DFT results

At the HSE06 hybrid DFT level, an interstitial hydrogen atom (Hᵢ) in ZrS₃ [P2₁/m, #11] shows a (1-/1+) transition level above the valence band of 1.23 eV and a (1-/1+) transition level below the conduction band of 0.75 eV. According to r2SCAN meta-GGA, Ba₂Rh₃AgSn₄ [P-4m2, #115] has a lightness in the CIE L*a*b* color space of 78, a CIE a* of 3, a yellowness (b*) of 12 and a CIELAB chroma C* of 12. According to r2SCAN meta-GGA, beta-FeSi₂ has a ⟨ε_static⟩ of 39.1, a mean polar phonon frequency of 57 meV and an average phonon energy of 42 meV. As measured, it has a static permittivity of 31 (β, direct measurement). At the r2SCAN meta-GGA level, Sr2CaSe3 [P-3m1] shows an effective mass of electrons of 0.39 m_e. According to r2SCAN+rVV10, Fr2Cu2Cl5 [Imma] has a PDOS(E_F) of copper 3d orbitals per eV per atom of Cu of 0.68 and a PDOS(E_F) of chlorine 3p orbitals per eV per atom of Cl of 0.17. At the r2SCAN meta-GGA level, Ti3Fe2In [P4/mmm] shows a reflectivity at 450 nm of 47 %, a reflectivity at 550 nm of 52 %, a reflectivity at 633 nm of 55 % and a reflectivity at 650 nm of 56 %. At the r2SCAN meta-GGA level, the 99Ru Mössbauer spectrum of Ru₂TiAl [P4/mmm, #123] shows a chemical isomer shift of Ru relative to ruthenium metal of -0.20 mm/s, a signed quadrupole coupling constant (QCC) of Ru of -0.17 mm/s, an electric field gradient V_zz at Ru of -2.21 ×10²¹ V/m² and a η of the EFG at Ru of 0.00. At the a dielectric-dependent hybrid with spin–orbit coupling level, the junction between PbSnO₃ and KTaO₃ grown on KTaO₃(001) (remark: this method failed a lab check: barrier for electrons) shows a conduction-band edge of KTaO₃ above that of PbSnO₃ of 0.023 eV. At the r2SCAN+rVV10 with HSE06 band edges level, R3m GeTe (11-20) on a P6₃/m Si₃N₄ (11-20) substrate shows a valence-band edge of GeTe above that of Si₃N₄ of 3.04 eV and a conduction-band edge of GeTe above that of Si₃N₄ of -2.04 eV. According to HSE06 hybrid DFT, Cd2HgSSe2 [Cmc21] has a formation enthalpy of -0.58 eV atom⁻¹. According to r2SCAN+rVV10, Tl₂HfI₄Br₂ [C2/m, #12] has a formation enthalpy of -1.06 eV atom⁻¹. According to HSE06 with spin–orbit coupling, tsumoite (BiTe) has a Seebeck coefficient S_a of the undoped material at room temperature of 47 uV/K, a Seebeck coefficient S_a of the undoped material at 600 K of 12 uV/K and a Seebeck coefficient S_a of the undoped material at 900 K of -20 uV/K. According to HSE06 (on a learned potential's structures, which DFT didn't relax again where its forces were small, with any size correction from that potential's own relaxations, and in HSE06's lattice), AlCrO₃ [R-3, #148] (ion: Cu, by: interstitial, directions: 1) (remark: here with no correction for the supercell's size) has a lowest barrier to long-range interstitial Cu migration with the HSE06 hybrid functional of 1.94 eV. At the r2SCAN+rVV10 with HSE06 band edges level, PbO on BiOI shows a conduction-band edge of PbO above that of BiOI of 2.93 eV. At the HSE06 hybrid DFT level, Ba₂Zn [I4/mmm, #139] (remark: doubtful: it includes the strain energy of another functional's geometry) shows a formation enthalpy of -0.13 eV atom⁻¹. At the r2SCAN meta-GGA level, PbTi3O7 [P21/m] shows a vibrational free energy at 50 K of 66 meV/atom, a vibrational free energy at 100 K of 64 meV/atom, a vibrational free energy at 200 K of 55 meV/atom, a vibrational free energy at 298 K of 38 meV/atom, a vibrational free energy at 600 K of -50 meV/atom and a vibrational free energy at 1000 K of -222 meV/atom. At the r2SCAN meta-GGA level, LaRu₂C₂ [Fddd, #70] shows a minimum Ru–C interatomic distance of 2.04 Å and a minimum La–C interatomic distance of 2.91 Å. According to HSE06 hybrid DFT, P₂TeS₆ [R3, #146] has a computed direct gap E_g^dir of 2.40 eV, a computed band gap with SOC of 1.79 eV and a computed minimum direct band gap with spin-orbit coupling of 2.15 eV. At the r2SCAN+rVV10 level, NaTl₂HoI₆ [R3, #146] shows an atomic volume of 41.2 Å3/atom. According to r2SCAN+rVV10, Hg₂TcF₅ [C2/m, #12] has a number of 5d electrons per mercury atom in filled states of 10, an occupied Hg 5d band center relative to the Fermi level of -6.87 eV, a number of 4d electrons per technetium atom in filled states of 4.6, an occupied Tc 4d band center relative to the Fermi level of -4.54 eV, a number of 2p electrons per fluorine atom in filled states of 5.6 and an occupied F 2p band center relative to the Fermi level of -5.79 eV. According to r2SCAN meta-GGA, Ca₂Ir₂Sb [C2/c, #15] has a C46 of 3.5 GPa. According to r2SCAN with HSE06 band edges, interstitial Li in witherite (BaCO3) [Pnma] (in the growth that favours it most) (remark: further charges may be stable) has a formation energy ΔE_f with the Fermi level at the center of the bandgap of 0.19 eV. According to r2SCAN meta-GGA, La₄MgZn₂Ga [R-3m, #166] has a mean Bader atomic volume of lanthanum of 27.1 Å3, a mean Bader atomic volume of magnesium of 22.1 Å3, a mean Bader atomic volume of zinc of 30.1 Å3 and a mean Bader atomic volume of gallium of 31.5 Å3. According to r2SCAN meta-GGA, Mn₉Al [P4/nmm, #129] has an atomic volume of 14.8 Å3/atom. At the r2SCAN meta-GGA level, SrAuCd [Pnma, #62] shows a DOS at the Fermi level (SOC included) of 0.52 per eV per atom. According to r2SCAN meta-GGA, zinc-blende GeSi [F-43m] has a C11 of 150 GPa, a C12 of 52.5 GPa and a C44 of 77.1 GPa. According to r2SCAN meta-GGA, a (111)-oriented surface of CsCl-type RuAl (Ru-terminated, with Al beneath) has a work function φ of 4.53 eV. At the HSE06 hybrid DFT level, zirconium on the scandium site (Zr(Sc)) in zircon ScVO₄ (remark: further charges may be stable) shows a zero-phonon line energy E_ZPL for capture of a hole by the defect with charge 0 of 3.52 eV, a d_FC (hole capture, initial charge state 0) of 1.19 eV, a mean phonon energy of the q → q + 1 hole-capture transition with q = 0 of 89 meV, a lower limit of the Huang-Rhys parameter for hole capture at q = 0 of 13.3, a classical hole capture barrier (q = 0) of 1.13 eV and a luminescence band maximum for radiative capture of a hole by the defect with charge 0 of 2.33 eV. According to HSE06 hybrid DFT, a copper–oxygen divacancy (VCu–VO) in cuprite (Cu₂O) (remark: shallow levels aren't counted) has a highest stable charge state q_max of 0 e and a lowest stable net charge of -1 e. At the TASK level, AlSiSe [R-3m, #166] shows a computed band gap E_g of 1.92 eV. According to HSE06 hybrid DFT, the (11-20) surface of MgSnF6 [R-3] (ending in half a plane of F over half a plane of F and F, from the bulk band edges) has a surface ionization potential (IP) of 12.69 eV. According to r2SCAN meta-GGA, YRh₂Al₃ [P6/mmm, #191] has an interband part of Im ε(ω) at a photon energy of 0.5 eV of 76, an interband part of Im ε(ω) at a photon energy of 0.75 eV of 45, an interband part of Im ε(ω) at a photon energy of 1 eV of 32, an interband part of Im ε(ω) at a photon energy of 1.25 eV of 19, an interband part of Im ε(ω) at a photon energy of 1.5 eV of 10 and an interband part of Im ε(ω) at a photon energy of 2 eV of 7.4.